orthorhombic Rb<sub>2</sub>AgNbS<sub>4</sub> in Fddd, #70, substitutional zirconium impurity at the niobium site (Zr<sub>Nb</sub>) by the study of a defect in DD-RSH-CAM (in r²SCAN+rVV10's lattice) → donor level below the CBM (DD-RSH-CAM) 3.95 eV, defect acceptor level above the VBM (DD-RSH-CAM) 1.04 eV, DD-RSH-CAM depth of the defect's deepest level from the nearer band edge 1.04 eV